Computed values

Task: estimate the r2SCAN+U result for monoclinic Mn3OF5 (P2/m).
Answer: 3d orbital population per Mn atom (occupied states) 5.0, DOS-weighted average of E − E_VBM over occupied Mn 3d states -3.31 eV, 2p orbital population per O atom (occupied states) 5.1, DOS-weighted average of E − E_VBM over occupied O 2p states -3.62 eV, 2p orbital population per F atom (occupied states) 5.7 and DOS-weighted average of E − E_VBM over occupied F 2p states -5.69 eV

Q: What does r2SCAN+rVV10 give for orthorhombic Hg3K2Ge2Se8 (Aea2)?
A: The 3p orbital population per K atom (occupied states) is 6.0, the DOS-weighted average of E − E_VBM over occupied K 3p states is -13.38 eV, the 5d orbital population per Hg atom (occupied states) is 9.9, the DOS-weighted average of E − E_VBM over occupied Hg 5d states is -6.75 eV, the 4s orbital population per Ge atom (occupied states) is 1.3 and the DOS-weighted average of E − E_VBM over occupied Ge 4s states is -9.82 eV.

Task: estimate the r2SCAN result for tetragonal Al2NiFe (P4/mmm).
Answer: 3d orbital population per Fe atom (occupied states) 7.1, occupied Fe 3d band center relative to the Fermi level -1.44 eV, 3d orbital population per Ni atom (occupied states) 8.9, occupied Ni 3d band center relative to the Fermi level -2.25 eV, 3p orbital population per Al atom (occupied states) 2.4 and occupied Al 3p band center relative to the Fermi level -4.10 eV

Task: estimate the r2SCAN result for monoclinic Cs3GdP2O8 (P2_1).
Answer: 5p orbital population per Cs atom (occupied states) 5.9, DOS-weighted average of E − E_VBM over occupied Cs 5p states -6.58 eV, 5d orbital population per Gd atom (occupied states) 1.2, DOS-weighted average of E − E_VBM over occupied Gd 5d states -3.30 eV, 4f orbital population per Gd atom (occupied states) 7.1 and DOS-weighted average of E − E_VBM over occupied Gd 4f states -2.24 eV

Q: What does r2SCAN give for tetragonal Ga4Nb2La (I4/mmm)?
A: The 5d orbital population per La atom (occupied states) is 2.3, the occupied La 5d band center relative to the Fermi level is -2.29 eV, the 4f orbital population per La atom (occupied states) is 0.1, the occupied La 4f band center relative to the Fermi level is -1.62 eV, the 4d orbital population per Nb atom (occupied states) is 4.3 and the occupied Nb 4d band center relative to the Fermi level is -1.66 eV.

Task: estimate the r2SCAN+U+rVV10 result for monoclinic Fe2KBr8 (C2/m).
Answer: 3p orbital population per K atom (occupied states) 6.0, DOS-weighted average of E − E_VBM over occupied K 3p states -11.98 eV, 3d orbital population per Fe atom (occupied states) 6.0, DOS-weighted average of E − E_VBM over occupied Fe 3d states -5.34 eV, 4p orbital population per Br atom (occupied states) 5.4 and DOS-weighted average of E − E_VBM over occupied Br 4p states -1.41 eV

Task: estimate the r2SCAN+rVV10 result for triclinic Np3LiK2S8 (P1).
Answer: 3p orbital population per K atom (occupied states) 6.0, DOS-weighted average of E − E_VBM over occupied K 3p states -13.31 eV, 6d orbital population per Np atom (occupied states) 2.4, 5f orbital population per Np atom (occupied states) 3.9, DOS-weighted average of E − E_VBM over occupied Np 5f states -0.88 eV and 3p orbital population per S atom (occupied states) 4.6

Task: estimate the r2SCAN result for tetragonal Mg14CuYO16 (P4/mmm).
Answer: 4d orbital population per Y atom (occupied states) 1.4, DOS-weighted average of E − E_VBM over occupied Y 4d states -7.37 eV, 3d orbital population per Cu atom (occupied states) 9.9, DOS-weighted average of E − E_VBM over occupied Cu 3d states -1.20 eV, 2p orbital population per O atom (occupied states) 5.4 and DOS-weighted average of E − E_VBM over occupied O 2p states -6.01 eV

Q: What does r2SCAN give for orthorhombic GaSrBaSi (Amm2)?
A: The 3p orbital population per Si atom (occupied states) is 3.6 and the occupied Si 3p band center relative to the Fermi level is -1.67 eV.

Q: What does r2SCAN give for NpRh2Si2 (I4/mmm)?
A: The 6d orbital population per Np atom (occupied states) is 2.5, the occupied Np 6d band center relative to the Fermi level is -3.24 eV, the 5f orbital population per Np atom (occupied states) is 4.1, the occupied Np 5f band center relative to the Fermi level is -0.87 eV, the 4d orbital population per Rh atom (occupied states) is 8.3 and the occupied Rh 4d band center relative to the Fermi level is -3.40 eV.

Q: What does r2SCAN+rVV10 give for C6H14N8O10S (C2/c)?
A: The 2p orbital population per N atom (occupied states) is 3.7, the DOS-weighted average of E − E_VBM over occupied N 2p states is -5.64 eV, the 3p orbital population per S atom (occupied states) is 1.2 and the DOS-weighted average of E − E_VBM over occupied S 3p states is -6.07 eV.

Q: What does r2SCAN give for orthorhombic CuRh2La2Ge3 (Amm2)?
A: The 3d orbital population per Cu atom (occupied states) is 9.7, the occupied Cu 3d band center relative to the Fermi level is -3.40 eV, the 4s orbital population per Ge atom (occupied states) is 1.3, the occupied Ge 4s band center relative to the Fermi level is -9.03 eV, the 4p orbital population per Ge atom (occupied states) is 2.9 and the occupied Ge 4p band center relative to the Fermi level is -3.07 eV.

Task: estimate the r2SCAN result for tetragonal FeMn2 (I4/mmm).
Answer: 3d orbital population per Mn atom (occupied states) 5.7, occupied Mn 3d band center relative to the Fermi level -2.54 eV, 3d orbital population per Fe atom (occupied states) 6.8 and occupied Fe 3d band center relative to the Fermi level -2.39 eV

Q: What does r2SCAN give for triclinic TaLa3O7 (P-1)?
A: The 5d orbital population per La atom (occupied states) is 1.1, the DOS-weighted average of E − E_VBM over occupied La 5d states is -2.00 eV, the 4f orbital population per La atom (occupied states) is 0.2, the DOS-weighted average of E − E_VBM over occupied La 4f states is -0.98 eV, the 5d orbital population per Ta atom (occupied states) is 2.3 and the DOS-weighted average of E − E_VBM over occupied Ta 5d states is -3.25 eV.

Task: estimate the r2SCAN+rVV10 result for triclinic C40H24N6O8Zn2 (P-1).
Answer: 2p orbital population per C atom (occupied states) 2.7, DOS-weighted average of E − E_VBM over occupied C 2p states -4.79 eV, 2p orbital population per O atom (occupied states) 4.8 and DOS-weighted average of E − E_VBM over occupied O 2p states -3.25 eV

Q: What does r2SCAN give for rhombohedral InLa9Ge3S21 (R3)?
A: The 4s orbital population per Ge atom (occupied states) is 1.2, the DOS-weighted average of E − E_VBM over occupied Ge 4s states is -9.80 eV, the 4p orbital population per Ge atom (occupied states) is 2.2, the 3p orbital population per S atom (occupied states) is 4.7 and the DOS-weighted average of E − E_VBM over occupied S 3p states is -1.86 eV.

Task: estimate the r2SCAN result for RuAsP (Pmn21).
Answer: 3p orbital population per P atom (occupied states) 3.3 and DOS-weighted average of E − E_VBM over occupied P 3p states -3.71 eV

Q: What does r2SCAN give for cubic SnFeNb (F-43m)?
A: The 4d orbital population per Nb atom (occupied states) is 4.3, the occupied Nb 4d band center relative to the Fermi level is -2.18 eV, the 3d orbital population per Fe atom (occupied states) is 6.8, the occupied Fe 3d band center relative to the Fermi level is -2.26 eV, the 5s orbital population per Sn atom (occupied states) is 1.3 and the occupied Sn 5s band center relative to the Fermi level is -8.18 eV.

Task: estimate the r2SCAN result for hexagonal Al3Pd2NiSc3 (P-62m).
Answer: 3p orbital population per Al atom (occupied states) 2.5 and occupied Al 3p band center relative to the Fermi level -2.86 eV

Task: estimate the r2SCAN result for hexagonal In2AuAgO4 (P-6m2).
Answer: 5p orbital population per In atom (occupied states) 0.7, occupied In 5p band center relative to the Fermi level -4.88 eV, 2p orbital population per O atom (occupied states) 4.9 and occupied O 2p band center relative to the Fermi level -4.28 eV

Q: What does r2SCAN+rVV10 give for triclinic C17H14N2O3 (P-1)?
A: The 2p orbital population per N atom (occupied states) is 3.6 and the DOS-weighted average of E − E_VBM over occupied N 2p states is -4.60 eV.

Task: estimate the r2SCAN result for orthorhombic TaLaON2 (Fmmm).
Answer: 5d orbital population per La atom (occupied states) 1.2, DOS-weighted average of E − E_VBM over occupied La 5d states -3.29 eV, 4f orbital population per La atom (occupied states) 0.2, DOS-weighted average of E − E_VBM over occupied La 4f states -2.06 eV, 5d orbital population per Ta atom (occupied states) 2.5 and DOS-weighted average of E − E_VBM over occupied Ta 5d states -4.13 eV

Task: estimate the r2SCAN+rVV10 result for triclinic CH5PO3N2 (P-1).
Answer: 2p orbital population per O atom (occupied states) 5.0, DOS-weighted average of E − E_VBM over occupied O 2p states -2.52 eV, 2p orbital population per N atom (occupied states) 4.1 and DOS-weighted average of E − E_VBM over occupied N 2p states -5.06 eV

Q: What does r2SCAN give for orthorhombic CuLaO3 (Pbcm)?
A: The 2p orbital population per O atom (occupied states) is 4.8 and the DOS-weighted average of E − E_VBM over occupied O 2p states is -2.06 eV.

Task: estimate the r2SCAN result for tetragonal Rh2KSbAs (I4mm).
Answer: 3p orbital population per K atom (occupied states) 6.0, occupied K 3p band center relative to the Fermi level -15.44 eV, 4d orbital population per Rh atom (occupied states) 8.3, occupied Rh 4d band center relative to the Fermi level -3.28 eV, 5s orbital population per Sb atom (occupied states) 1.7 and occupied Sb 5s band center relative to the Fermi level -10.14 eV

Q: What does r2SCAN give for monoclinic Ni8As2P (C2/m)?
A: The 3p orbital population per P atom (occupied states) is 3.8 and the occupied P 3p band center relative to the Fermi level is -6.01 eV.

Q: What does r2SCAN+U+rVV10 give for triclinic TiTl2RbI6 (P1)?
A: The 4p orbital population per Rb atom (occupied states) is 6.0, the DOS-weighted average of E − E_VBM over occupied Rb 4p states is -10.39 eV, the 6s orbital population per Tl atom (occupied states) is 2.0, the DOS-weighted average of E − E_VBM over occupied Tl 6s states is -4.18 eV, the 6p orbital population per Tl atom (occupied states) is 0.9 and the 3d orbital population per Ti atom (occupied states) is 2.5.

Task: estimate the r2SCAN result for tetragonal Zn2SrSi2 (I4/mmm).
Answer: 3d orbital population per Zn atom (occupied states) 10, occupied Zn 3d band center relative to the Fermi level -8.02 eV, 3p orbital population per Si atom (occupied states) 3.9 and occupied Si 3p band center relative to the Fermi level -3.44 eV

Q: What does r2SCAN give for orthorhombic Pb3Cd3Y2 (Pmmm)?
A: The 4d orbital population per Y atom (occupied states) is 2.4, the occupied Y 4d band center relative to the Fermi level is -2.11 eV, the 4d orbital population per Cd atom (occupied states) is 10, the occupied Cd 4d band center relative to the Fermi level is -9.23 eV, the 6s orbital population per Pb atom (occupied states) is 1.7 and the occupied Pb 6s band center relative to the Fermi level is -8.83 eV.

Task: estimate the r2SCAN result for hexagonal ReHfSi (P-62m).
Answer: 5d orbital population per Hf atom (occupied states) 3.2, occupied Hf 5d band center relative to the Fermi level -2.81 eV, 5d orbital population per Re atom (occupied states) 6.2, occupied Re 5d band center relative to the Fermi level -2.43 eV, 3p orbital population per Si atom (occupied states) 2.9 and occupied Si 3p band center relative to the Fermi level -3.85 eV

Task: estimate the r2SCAN+rVV10 result for monoclinic TiLaKS4 (P2_1/m).
Answer: 3p orbital population per K atom (occupied states) 6.0, DOS-weighted average of E − E_VBM over occupied K 3p states -12.66 eV, 5d orbital population per La atom (occupied states) 1.7, 4f orbital population per La atom (occupied states) 0.2, DOS-weighted average of E − E_VBM over occupied La 4f states -1.24 eV and 3d orbital population per Ti atom (occupied states) 2.7

Q: What does r2SCAN give for FeNiIr6 (P4/mmm)?
A: The 3d orbital population per Fe atom (occupied states) is 6.5, the occupied Fe 3d band center relative to the Fermi level is -3.54 eV, the 3d orbital population per Ni atom (occupied states) is 8.7, the occupied Ni 3d band center relative to the Fermi level is -2.46 eV, the 5d orbital population per Ir atom (occupied states) is 7.9 and the occupied Ir 5d band center relative to the Fermi level is -3.60 eV.